Computed values

compound	symmetry	theory	result
tetragonal Pd6MgSc	P4/mmm	GGA-PBEsol	C33 202.4 GPa; C44 85.71 GPa; Poisson's ratio νH in the Hill approximation 0.336; aggregate compressional wave velocity VP 4.937 km s⁻¹; transverse sound velocity vt of the polycrystalline aggregate 2.454 km s⁻¹; Debye temperature from elastic wave velocities 331.6 K
trigonal Al3Co2	P-3m1	HSE	C33 311.0 GPa; C44 77.87 GPa; Poisson's ratio νH in the Hill approximation 0.272; aggregate compressional wave velocity VP 7.304 km s⁻¹; transverse sound velocity vt of the polycrystalline aggregate 4.088 km s⁻¹; Debye temperature from elastic wave velocities 573.8 K
CuAu-type GaInP2	-	GGA-PBEsol	C33 113.2 GPa; C44 52.45 GPa; Poisson's ratio νH in the Hill approximation 0.270; empirical Vickers hardness estimate 6.114 GPa; aggregate compressional wave velocity VP 5.333 km s⁻¹; transverse sound velocity vt of the polycrystalline aggregate 2.992 km s⁻¹
tetragonal Ta2TiN	P4/nmm	GGA-PBEsol	C33 332.7 GPa; C44 68.95 GPa; Poisson's ratio νH in the Hill approximation 0.352; aggregate compressional wave velocity VP 5.007 km s⁻¹; transverse sound velocity vt of the polycrystalline aggregate 2.391 km s⁻¹; Debye temperature from elastic wave velocities 333.5 K